{"compound": "GeAs2", "space_group": "Pa-3", "method": "PET-OMat-S (machine-learned potential)", "unit cell volume [Å³]": 261.2, "number of atoms in the cell": 12}
{"compound": "Hg3Bi2", "space_group": "#224", "method": "PET-OMAD-S (machine-learned potential)", "unit cell volume (10 atoms) [Å³]": 330.1, "volume per atom [Å³]": 33.01}
{"compound": "AuI", "space_group": "#164", "method": "HSE06+D3", "unit cell volume (4 atoms) [Å³]": 123.8, "volume per atom [Å³]": 30.94}
{"compound": "Co8Pt", "space_group": "P-31m", "method": "r2SCAN meta-GGA", "unit cell volume (9 atoms) [Å³]": 103.0, "volume per atom [Å³]": 11.45}
{"compound": "Zr4N2TeSe", "space_group": "P-6m2", "method": "r2SCAN meta-GGA", "unit cell volume [Å³]": 135.0, "number of formula units Z": 1}
{"compound": "ordered Mg0.25Cd0.5Zn0.25Se", "space_group": "#160", "method": "WC", "unit cell volume (hexagonal axes, 24 atoms) [Å³]": 638.2}
{"compound": "Zr2ZnO", "space_group": "#63", "method": "optPBE-vdW", "unit cell volume [Å³]": 252.0, "number of atoms in the cell": 16}
{"compound": "MgSiO3 post-perovskite", "method": "PET-OMat-S (machine-learned potential)", "unit cell volume [Å³]": 168.3, "number of formula units Z": 4}
{"compound": "InSb", "space_group": "#129", "method": "OFR2", "unit cell volume [Å³]": 113.0, "number of formula units Z": 2}
{"compound": "Bi2SSe2", "space_group": "#166", "method": "PET-OMAD-S+D3(BJ) (machine-learned potential)", "unit cell volume (hexagonal axes, 15 atoms) [Å³]": 384.7}
{"compound": "Mg3CdS3Se", "space_group": "Cm", "method": "vdW-DF3-opt1", "unit cell volume (16 atoms) [Å³]": 382.6, "volume per atom [Å³]": 23.91}
{"compound": "Rb4GaBr5", "space_group": "#79", "method": "r²SCAN+rVV10", "unit cell volume [Å³]": 763.6, "number of formula units Z": 2}
{"compound": "trigonal Se", "method": "rev-vdW-DF2", "unit cell volume (3 atoms) [Å³]": 77.60}
{"compound": "Ge4SiC3", "space_group": "#156", "method": "HSE06 hybrid DFT", "unit cell volume [Å³]": 118.3, "number of atoms in the cell": 8}
{"compound": "Cs2LiLaSb2", "space_group": "#115", "method": "r2SCAN meta-GGA", "unit cell volume (Z = 1) [Å³]": 250.9}
{"compound": "SnWO5", "space_group": "#107", "method": "PET-MAD-S 1.6 (machine-learned potential)", "unit cell volume [Å³]": 258.0, "number of formula units Z": 2, "volume per atom [Å³]": 18.43}
{"compound": "MoSeTe", "space_group": "P3m1", "method": "r²SCAN+rVV10", "unit cell volume (Z = 1) [Å³]": 69.12, "volume per atom [Å³]": 23.04}
{"compound": "CdI2-type HfS2", "method": "r²SCAN+rVV10", "unit cell volume (3 atoms) [Å³]": 66.93, "volume per atom [Å³]": 22.31}
{"compound": "CaAs2O6", "space_group": "#15", "method": "r2SCAN meta-GGA", "unit cell volume (36 atoms) [Å³]": 542.2, "volume per atom [Å³]": 15.06}
{"compound": "δ-Ni2Al3", "space_group": "P-3m1", "method": "r2SCAN meta-GGA", "unit cell volume [Å³]": 67.44, "number of atoms in the cell": 5}
{"compound": "SrNi2Si", "space_group": "#166", "method": "HSE12", "unit cell volume (hexagonal axes, Z = 3) [Å³]": 216.9}
{"compound": "SrCrO4", "space_group": "#74", "method": "r2SCAN meta-GGA", "unit cell volume [Å³]": 363.5, "number of atoms in the cell": 24}
{"compound": "orthorhombic MnCoSi", "space_group": "Pnma", "method": "r2SCAN meta-GGA", "unit cell volume [Å³]": 144.0, "number of formula units Z": 4}
{"compound": "Li2In3Sn3", "space_group": "#166", "method": "r2SCAN meta-GGA", "unit cell volume (hexagonal axes) [Å³]": 1327, "number of atoms in the cell": 48}